Simulation summary

PBEsol gives tetragonal Al3CuAs2Te2 in P-4m2, #115 a wavenumber of the lowest-lying optical phonon at the Brillouin zone centre (negative if imaginary) of 49.60 cm⁻¹.
HSE06+D3(BJ) gives monoclinic LiSO3F in C2/m, #12 (+1.5% biaxial strain in the (001) plane) a wavenumber of the lowest-lying optical phonon at the Brillouin zone centre (negative if imaginary) of 21.57 cm⁻¹.
SOGGA predicts that YbCo2 in Fd-3m (remark: doubtful) has a wavenumber of the lowest-lying optical phonon at the Brillouin zone centre (negative if imaginary) of 113.0 cm⁻¹.
r2SCAN predicts that monoclinic Sr2ZnNBi in P21/m, #11 has a wavenumber of the lowest-lying optical phonon at the Brillouin zone centre (negative if imaginary) of 49.66 cm⁻¹, an average lattice thermal conductivity at 300 K of 1.968 W/(m·K) and a directionally averaged lattice thermal conductivity at 300 K without isotope scattering of 1.976 W/(m·K).
PBEsol gives orthorhombic Na4BrCl3 in Amm2, #38 a wavenumber of the lowest-lying optical phonon at the Brillouin zone centre (negative if imaginary) of 20.16 cm⁻¹, an average ε∞ of 2.127 and a zero-frequency electronic refractive index (directional average) of 1.458.
HSE06 predicts that tetragonal Zn4HgTe5 in I-4m2, #119 (at 8 GPa) has a wavenumber of the lowest-lying optical phonon at the Brillouin zone centre (negative if imaginary) of 11.64 cm⁻¹.
r2SCAN gives monoclinic SnLi2Na2O4 in C2/m, #12 (+3% uniaxial strain along [100], other dimensions held) a wavenumber of the lowest-lying optical phonon at the Brillouin zone centre (negative if imaginary) of 150.6 cm⁻¹, an average ε∞ of 2.942 and a zero-frequency electronic refractive index (directional average) of 1.715.
LDA predicts that cubic TiC (+0.75% uniaxial strain along [001]) has a wavenumber of the lowest-lying optical phonon at the Brillouin zone centre (negative if imaginary) of 534.0 cm⁻¹.
r2SCAN predicts that tetragonal Sr4PBiO in I4mm, #107 has a wavenumber of the lowest-lying optical phonon at the Brillouin zone centre (negative if imaginary) of 57.67 cm⁻¹, an average ε∞ of 7.166, an average lattice thermal conductivity at 300 K of 1.389 W/(m·K), a κL (⊥ c, 300 K) of 1.537 W/(m·K), a lattice thermal conductivity κL along c at 300 K of 1.092 W/(m·K) and a directionally averaged lattice thermal conductivity at 300 K without isotope scattering of 1.391 W/(m·K).
PBEsol gives Sc2O2ClI in P4mm a wavenumber of the lowest-lying optical phonon at the Brillouin zone centre (negative if imaginary) of -41.01 cm⁻¹, an average ε∞ of 5.183, a zero-frequency electronic refractive index (directional average) of 2.276 and a birefringence n∥ − n⊥ relative to the optic axis of -0.378.
PBEsol gives rhombohedral NbSiC2 in R3m, #160 a wavenumber of the lowest-lying optical phonon at the Brillouin zone centre (negative if imaginary) of 137.2 cm⁻¹.
PBEsol gives trigonal AlGa5In2N8 in P3m1, #156 a wavenumber of the lowest-lying optical phonon at the Brillouin zone centre (negative if imaginary) of 47.40 cm⁻¹, an average lattice thermal conductivity at 300 K of 56.37 W/(m·K), a κL (⊥ c, 300 K) of 72.17 W/(m·K), a lattice thermal conductivity κL along c at 300 K of 24.78 W/(m·K) and a directionally averaged lattice thermal conductivity at 300 K without isotope scattering of 60.40 W/(m·K).
r2SCAN+D3(BJ) predicts that tetragonal HfCu2MgTe4 in I-42m, #121 has a wavenumber of the lowest-lying optical phonon at the Brillouin zone centre (negative if imaginary) of 43.44 cm⁻¹.
r2SCAN gives Mg4SeTe3 in R3m a wavenumber of the lowest-lying optical phonon at the Brillouin zone centre (negative if imaginary) of 32.69 cm⁻¹, an average ε∞ of 4.825, a zero-frequency electronic refractive index (directional average) of 2.197 and a birefringence n∥ − n⊥ relative to the optic axis of -0.002.
PBEsol predicts that cubic Ga3InAu4Hf4 in P-43m, #215 (at 3 GPa) has a wavenumber of the lowest-lying optical phonon at the Brillouin zone centre (negative if imaginary) of 82.19 cm⁻¹.
HSE06 gives orthorhombic MoZr5 in Cmmm, #65 a wavenumber of the lowest-lying optical phonon at the Brillouin zone centre (negative if imaginary) of -26.23 cm⁻¹.
PBEsol gives cubic Pd3Mn in Pm-3m, #221 (on the lattice of MnNi3) a wavenumber of the lowest-lying optical phonon at the Brillouin zone centre (negative if imaginary) of 246.9 cm⁻¹.
HSE06 predicts that rhombohedral BiCa2Br in R-3m, #166 (+2% uniaxial strain along [0001]) has a wavenumber of the lowest-lying optical phonon at the Brillouin zone centre (negative if imaginary) of 22.02 cm⁻¹.
MACE-MPA-0 (machine-learned potential) gives orthorhombic InCd2PN4 in Pmn21, #31 a wavenumber of the lowest-lying optical phonon at the Brillouin zone centre (negative if imaginary) of 67.58 cm⁻¹.
PBEsol gives rhombohedral GaIn2AgSc4 in R-3m, #166 a wavenumber of the lowest-lying optical phonon at the Brillouin zone centre (negative if imaginary) of 62.77 cm⁻¹.
r2SCAN predicts that monoclinic CdPbBaO2Cl2 in Cm, #8 has a wavenumber of the lowest-lying optical phonon at the Brillouin zone centre (negative if imaginary) of 58.08 cm⁻¹, an average ε∞ of 3.865 and a zero-frequency electronic refractive index (directional average) of 1.966.
PBEsol predicts that orthorhombic Mg2Ca2AsS2Cl in Imm2, #44 has a wavenumber of the lowest-lying optical phonon at the Brillouin zone centre (negative if imaginary) of -52.06 cm⁻¹, an average ε∞ of 6.182 and a zero-frequency electronic refractive index (directional average) of 2.486.
r2SCAN gives D022 Al3V (+2.25% shear strain between [100] and [001]) a wavenumber of the lowest-lying optical phonon at the Brillouin zone centre (negative if imaginary) of 228.4 cm⁻¹.
r2SCAN gives BaSrAsI in R3m (-1.6% biaxial strain in the (11-20) plane) a wavenumber of the lowest-lying optical phonon at the Brillouin zone centre (negative if imaginary) of 58.33 cm⁻¹.